Computed values

## Cs2O4RbRu (space group C2, monoclinic)
r²SCAN results
average ruthenium spin moment with its induced spin polarisation included: 1 μ_B

## KAgRu2O8 (space group C2/m)
r²SCAN results
average ruthenium spin moment with its induced spin polarisation included: 0.99 μ_B

## Mg2Ru2Ga (space group P4/mbm)
r²SCAN results
average ruthenium spin moment with its induced spin polarisation included: 0.75 μ_B

## Ag2F6Ni (space group P42/mnm, tetragonal)
r²SCAN results
average silver spin moment with its induced spin polarisation included: 0.84 μ_B
average nickel spin moment with its induced spin polarisation included: 1.67 μ_B

## InCrTeO6 (space group P-31c)
r2SCAN+U results
average chromium spin moment with its induced spin polarisation included: 3 μ_B

## Mo2S4V (space group C2/m, monoclinic)
r²SCAN results
average vanadium spin moment with its induced spin polarisation included: 2.71 μ_B

## Mn4NbZn (space group F-43m, cubic)
r²SCAN results
average manganese spin moment with its induced spin polarisation included: 2.14 μ_B

## MnGa2TeS3 (space group P1)
r²SCAN results
average manganese spin moment with its induced spin polarisation included: 5 μ_B

## CoCrCs2S4 (space group Fddd, orthorhombic)
r²SCAN results
average cobalt spin moment with its induced spin polarisation included: 2.61 μ_B
average chromium spin moment with its induced spin polarisation included: 1.61 μ_B

## K11LiMn4O16 (space group I-42m, tetragonal)
r2SCAN+U results
average manganese spin moment with its induced spin polarisation included: 2 μ_B

## InMnSe3Y (space group P21/m, monoclinic)
r²SCAN results
average manganese spin moment with its induced spin polarisation included: 4.82 μ_B

## Hf4Cr2In5 (space group P2/m)
r²SCAN results
average chromium spin moment with its induced spin polarisation included: 2.47 μ_B

## BaCo2(PO4)2·H2O (space group C2, monoclinic)
r2SCAN+U results
average cobalt spin moment with its induced spin polarisation included: 3 μ_B

## TiMnIrGa (space group I-4m2)
r²SCAN results
average manganese spin moment with its induced spin polarisation included: 4.08 μ_B

## V2GeN (space group R-3m)
r²SCAN results
average vanadium spin moment with its induced spin polarisation included: 1.51 μ_B

## InTi2Zn (space group P4/mmm, tetragonal)
r²SCAN results
average titanium spin moment with its induced spin polarisation included: 1.18 μ_B